Computed values

Calculations on MnVSb2O8 [Cmmm] with r2SCAN+U yield an average Bader charge of Mn of 1.92 e, an average Bader charge of V of 2.03 e, an average Bader charge of Sb of 3.08 e and an average Bader charge of O of -1.26 e.

Calculations on the (001) surface of Ca3Ag3Al [C2/m] (ending in CaAg over Ca) with r2SCAN yield an average surface stress (f_xx + f_yy)/2 (positive in tension) of 0.2 N/m.

With PBEsol, we obtain for PdLa [P6_3/mmc, no. 194] a volume of 25.8 Å³ per atom.

Calculations on CaZr4Ir5 [P4/mmm] with r2SCAN yield a per-atom electron population of the occupied Zr(4d) states of 3.0, a DOS-weighted average of E − E_F over occupied Zr 4d states of -3.59 eV, a per-atom electron population of the occupied Ir(5d) states of 8.1 and a DOS-weighted average of E − E_F over occupied Ir 5d states of -3.24 eV.

Calculations on TmHoGeBr2 [P3m1, no. 156] with r2SCAN+rVV10 (remark: 4f levels left out) yield an energy above the convex hull of 0.0 meV atom⁻¹ and a volumetric mass density of 6.76 g/cm3.

Calculations on GaAlAg2Se2Te2 [C2, no. 5] with PBEsol yield a B_0 of 53 GPa.

Calculations on Au2Ni [Cmmm, no. 65] (Cmmm site ordering) with EAM (force field) (remark: doubtful: it relaxed to a cell whose proportions differ from the given one's by over 8%) yield a volume of 15.1 Å³ per atom.

With r2SCAN, we obtain for MgCa8Sr4 [C2/m, no. 12] (remark: metallic, and in good metals electrons carry most of the heat) a B/G of 2.12, a P-wave velocity V_P of 3.65 km s⁻¹, a v_t of 1.97 km s⁻¹, an average sound speed v_avg of 2.20 km s⁻¹, a Debye temperature θ_D of 183 K and a minimum phonon thermal conductivity of 0.33 W/(m·K).

With r2SCAN+rVV10, we obtain for PbF4 [I4/mmm, no. 139] a B/G of 1.61, a P-wave velocity V_P of 3.70 km s⁻¹, a v_t of 2.16 km s⁻¹, an average sound speed v_avg of 2.39 km s⁻¹, a Debye temperature θ_D of 295 K and a minimum phonon thermal conductivity of 0.76 W/(m·K).

Calculations on melt-quenched amorphous Al-Si-O-N (cation ratio Al:Si = 59:41, N/(N+O) = 0.12) with r2SCAN+rVV10 (remark: a learned potential made the glass) yield a gravimetric density of 2.779 g/cm3, an elastic modulus of 118.852 GPa, a mean cation coordination number of 4.226, an average bond length d_avg of 1.748 Å and a formation energy of -2.823 eV atom⁻¹.

With r2SCAN+rVV10, we obtain for GaAgGeSe4 [I-4, no. 82] an in-plane (ab) hole effective mass of 1.2 m_e and an effective mass of holes in the c direction of 1.8 m_e.

Calculations on MgLaKBr6 [P-31c, no. 163] with r2SCAN+rVV10 yield a La NQCC (absolute value) of 19.4 MHz, a max. NQR freq. (La) of 4.15 MHz, a V_zz(Mg) of -0.129 ×10²¹ V/m², an asymmetry parameter of the electric field gradient at Mg of 0.00, a Mg NQCC (absolute value) of 0.620 MHz and a max. NQR freq. (Mg) of 0.186 MHz.

With HSE06, we obtain for CdSrAsF [P4/nmm, no. 129] a computed E_g^dir of 1.71 eV and a computed E_g^SOC of 1.61 eV.

Calculations on MgRhGa [I4mm] with r2SCAN yield an elastic constant C11 of 162 GPa, an elastic constant C12 of 111 GPa, an elastic constant C13 of 72.7 GPa, an elastic constant C33 of 110 GPa, an elastic constant C44 of 86.6 GPa and an elastic constant C66 of 66.7 GPa.

With r2SCAN+rVV10, we obtain for La6SnSb2Te3 [C2/m] an elastic constant C11 of 132 GPa, an elastic constant C12 of 16.8 GPa, an elastic constant C13 of 20.8 GPa, an elastic constant C22 of 98.4 GPa, an elastic constant C23 of 57.5 GPa and an elastic constant C33 of 91.5 GPa.

Calculations on Cu2Rb3F7 [I4/mmm, no. 139] with r2SCAN+U yield a largest sphere-integrated spin magnetic moment of 0.80 μ_B.

With r2SCAN, we obtain for ScMgCo [Cmcm] a Curie transition temperature of 521 K, a magnetic ordering temperature in the mean-field approximation of 791 K, a Θ_CW of 791 K and a bandwidth of the spin-wave dispersion of 976 meV.

Calculations on In2Al2As3Bi [Amm2, no. 38] with BLYP yield a computed band gap of 0.00 eV.

Calculations on electrons in KCaP3O9 [P-6c2] with r2SCAN+SOC yield a max. power factor/τ (T = 300 K) of 3.0 ×10¹⁰ W/(m K² s) and a max. power factor/τ (T = 900 K) of 16 ×10¹⁰ W/(m K² s).

With r2SCAN+rVV10, we obtain for the Ni(111)–TaN(001) (rock salt type) interface a contact angle of 59.3 ° and an equilibrium interface separation d_eq of 2.11 Å.

Calculations on ZnS2O6Cl2 [P-3, no. 147] with r2SCAN+rVV10 yield a volume of 17.9 Å³ per atom.

Calculations on CB electrons in BeAg2GeSe4 [I-4, no. 82] with r2SCAN+SOC yield a max. power factor/τ (T = 300 K) of 4.4 ×10¹⁰ W/(m K² s), a max. power factor/τ (T = 600 K) of 13 ×10¹⁰ W/(m K² s) and a max. power factor/τ (T = 900 K) of 23 ×10¹⁰ W/(m K² s).

With r2SCAN+SOC, we obtain for C10H10ClFN2OS [P-1, no. 2] a valence-band spin-splitting energy of 0.00 meV, a valence-band spin-splitting strength α_v of 0.00 eV Å, a spin splitting Δ_CB of 0.00 meV and a conduction-band spin-splitting constant α of 0.00 eV Å.

With r2SCAN, we obtain for Zn2CoTi3 [P4/mmm, no. 123] a cobalt site moment of 1.48 μ_B.

With r2SCAN+rVV10, we obtain for the dilute limit of Cu doping in 3R-NbSe2 (remark: it replaces Nb; with a chemical potential of -2.66 eV for the replaced atom) an E_sol relative to the pure solute element of 1.31 eV.

With r2SCAN+U, we obtain for Sn2MnO6 [P4_2/mnm, no. 136] (T = 300 K) a lattice thermal conductivity (κ_l) along [100] of 28 W/(m·K), a κ_L along b of 28 W/(m·K) and a lattice thermal conductivity along the c axis of 33 W/(m·K).

Calculations on SnPd5Se [P4/mmm, no. 123] with r2SCAN yield an orbital-resolved DOS at E_F for Pd 4d (eV⁻¹ per Pd atom) of 0.55, an orbital-resolved DOS at E_F for Sn 5s (eV⁻¹ per Sn atom) of 0.076, an orbital-resolved DOS at E_F for Sn 5p (eV⁻¹ per Sn atom) of 0.66 and an orbital-resolved DOS at E_F for Se 4p (eV⁻¹ per Se atom) of 0.66.

With r2SCAN+SOC, we obtain for p-type carriers in CaPO3F·2H2O [P-1, no. 2] (remark: The holes are so heavy that they may hop rather than move in bands, which the calculation assumes) a Seebeck coefficient (1e+18 cm⁻³ doping, 600 K) of 793 μV/K, a Seebeck coefficient (1e+19 cm⁻³ doping, 600 K) of 594 μV/K, a Seebeck coefficient (1e+20 cm⁻³ doping, 600 K) of 395 μV/K and a Seebeck coefficient (1e+21 cm⁻³ doping, 600 K) of 193 μV/K.

With r2SCAN+rVV10, we obtain for Al2ZnI8 [C2/m, no. 12] a volume of 38.5 Å³ per atom.

With r2SCAN, we obtain for the (001) surface plane of Fe3MnSi8 [P4/mmm, no. 123] (outermost layer Si, subsurface Fe, Si, Si, Fe, Si, Si and Mn and, on the other side, outermost layer Si, subsurface Fe, Si, Si and Mn) an avg. surface energy γ_s of 2.35 J/m2 and a mean direction-averaged surface stress (tensile positive) of 3.4 N/m.

With r2SCAN, we obtain for Ir2TaIn [P4/mmm] a density of electronic states at ε_F of 0.51 per eV per atom.

With HSE06+SOC, we obtain for p-type carriers in Cd4TeS3 [R3m, no. 160] a Seebeck coefficient (1e+18 cm⁻³ doping, 300 K) of 408 μV/K, a Seebeck coefficient (1e+19 cm⁻³ doping, 300 K) of 211 μV/K and a Seebeck coefficient (1e+20 cm⁻³ doping, 300 K) of 46 μV/K.